Calculated properties

At the r²SCAN+U level, CoMgGe₂O₆ in C2/c shows a unit cell volume of 439.2 Å³ and a number of formula units Z of 4.

According to r²SCAN+D4, HgBiO₂Cl in P2₁/m has a unit cell volume of 194.8 Å³, a number of formula units Z of 2 and a volume per atom of 19.48 Å³.

According to PBEsol, cubic double perovskite WMgBa₂O₆ has a unit cell volume (Z = 4) of 525.9 Å³.

At the r2SCAN level, half-Heusler TiFeTe shows a unit cell volume of 199.6 Å³, a number of atoms in the cell of 12 and a volume per atom of 16.63 Å³.

According to r2SCAN, Cu₄RhMg₅ in P4/mmm has a unit cell volume (10 atoms) of 151.0 Å³.

At the PBE+D3(BJ) level, MnPbI₄ in R3̄m shows a unit cell volume (hexagonal axes, 18 atoms) of 657.8 Å³.

According to HSE12+SOC, B2 MgAu in Pm3̄m has a unit cell volume of 35.05 Å³ and a number of formula units Z of 1.

At the r2SCAN level, In4AlP5 in Imm2 shows a unit cell volume of 491.9 Å³, a number of formula units Z of 2 and a volume per atom of 24.59 Å³.